When Cd1 F6 Fe2 (P4₂/mnm) is calculated with r²SCAN+U, the net moment is 0.00 μB/atom. When p-type carriers in As1 Dy1 S1 (Pnma) is calculated with r²SCAN + spin-orbit coupling (remark: The undoped crystal's own electrons and holes change the coefficient by 10 μV/K or more up to 10¹⁹ per cm³ at 300 K, up to 10¹⁹ at 600 K and up to 10²⁰ at 900 K, and the second set's often at heavier doping and lower temperature too. Those values, of which some even have their sign reversed, hang on the gap, and on giving electrons and holes the same relaxation time. r2SCAN usually makes a gap too narrow. In the DFT code and without spin-orbit coupling, HSE06 gives these bands a gap of 0.03 eV), the highest power factor over relaxation time (with a coefficient of at least 100 microvolt per K, 300 K) is 7.6 ×10¹⁰ W/(m K² s) and the highest power factor over relaxation time (with a coefficient of at least 100 microvolt per K, 900 K) is 76 ×10¹⁰ W/(m K² s). When Al3 Nb12 V1 (Pmmm) is calculated with r²SCAN, the field gradient Vzz (V) is -0.54 ×10²¹ V/m², the field gradient's asymmetry (V) is 0.21, the quadrupole coupling size (V) is 0.674 MHz and the highest NQR line (V) is 0.144 MHz. When Ba2 O9 P2 Te1 (P1̄) is calculated with r²SCAN, the thermal expansion at 300 K (a) is 12.8 ppm/K, the thermal expansion at 300 K (b) is 13.9 ppm/K and the thermal expansion at 300 K (c) is 10.8 ppm/K. We ran r²SCAN on Hf3SiO8 (P-43m) and found that its rms displacement along one axis at 0 K (Hf) is 0.027 Å, its rms displacement along one axis at 0 K (Si) is 0.039 Å and its rms displacement along one axis at 0 K (O) is 0.051 Å. We ran r²SCAN+rVV10 on the hexagonal ZrTe(112̄0)/monoclinic HfO₂(101̄) interface and found that its shortest distance across is 1.95 Å and its interface dipole is 0.322 eV. When a neutral Ni antisite on the Fe site in Fe2 Hf3 Ni1 (P4/mmm) (24-atom simulation cell, with respect to the elemental phases) is calculated with HSE (remark: doubtful: it includes the strain energy of another functional's geometry), the defect formation energy is -0.92 eV. When S at the Cl position in B1 Cl1 O7 Tm4 (P2₁/c) is calculated with r²SCAN with HSE06 band edges, the emission width at 300 K (electron capture at charge 0) is 0.65 eV. When Ba6Sb2N (Cmce) is calculated with r²SCAN+rVV10, the electrons outside the atoms per formula unit is 0.56. When tetragonal ZnAl₂Se₄(100) on an orthorhombic TiP₂S₆(100) substrate is calculated with r²SCAN+rVV10 with HSE06 band edges, the valence offset (film less substrate) is 0.13 eV and the conduction offset (film less substrate) is 1.03 eV. When Ga1 Hf1 Mo1 (Imma) is calculated with r²SCAN, the plasma frequency is 4.29 eV, the rms Fermi velocity is 4.48 ×10⁵ m/s, the resistivity times mean free path is 12.7 ×10⁻¹⁶ Ω m², the lowest plasma frequency is 4.20 eV, the highest plasma frequency is 4.42 eV and the resistivity times mean free path along best axis is 12.1 ×10⁻¹⁶ Ω m². We ran r²SCAN on Ho1 Li1 O2 (P2₁/c) and found that its mean phonon frequency (Li) is 390 cm-1, its mean phonon frequency (Ho) is 147 cm-1 and its mean phonon frequency (O) is 402 cm-1. When Li1 S2 Sb1 (C2/c) is calculated with HSE, the computed band gap is 0.89 eV. We ran r²SCAN+rVV10 shifted to the HSE06 gap on scandium(III) telluride (Fdd2) and found that its computed onset above band gap is 0.02 eV, its onset of direct absorption at 10 per μm is 1.28 eV, its direct absorption at 589 nm is 20 per μm and its efficiency of an ideal solar cell 0.5 μm thick by direct absorption is 30.3 %. We ran GGA-PBEsol on Cd1 Sn1 Te4 Zn2 (Aem2) and found that its energy relative to the I-4 order is 2.840 meV/atom. When CeScI6 (P-31m) is calculated with r²SCAN+rVV10, the energy above hull is 74 meV/atom, the cohesive energy is 3.64 eV/atom, the density is 4.53 g/cm³ and the formation energy with spin-orbit coupling is -1.459 eV/atom.